MgGa2HfO6 (magnesium gallium hafnium oxide) (R3, #146)
functional: MACE-MPA-0 (machine-learned potential)
cell volume V (hexagonal axes, 30 atoms): 325.2 Å³

GaNiSi2O6 (R3, #146)
functional: PBEsol
cell volume V (hexagonal axes): 270.2 Å³
number of formula units Z: 3
volume per atom: 9.008 Å³

intermetallic YCo3Al2 (P6/mmm, #191)
functional: r2SCAN
cell volume V (Z = 1): 88.50 Å³

PbCd2SnSe4 (lead cadmium tin selenide) (Pmmm, #47)
functional: r2SCAN
cell volume V (Z = 1): 204.9 Å³

Ca3SnSe4 (P4/mmm)
functional: r2SCAN
cell volume V: 213.2 Å³
number of atoms in the cell: 8

tellurium tetrachloride (TeCl4) (P41212, #92)
functional: r²SCAN+rVV10
cell volume V: 629.4 Å³
number of atoms in the cell: 20
volume per atom: 31.47 Å³

intermetallic Sc2Zn3Al (Cm, #8)
functional: r2SCAN
cell volume V (12 atoms): 209.7 Å³
volume per atom: 17.47 Å³

Zn2Hg3Se2Te3 (R3m, #160)
functional: PBE
cell volume V (hexagonal axes): 940.7 Å³
number of formula units Z: 3
volume per atom: 31.36 Å³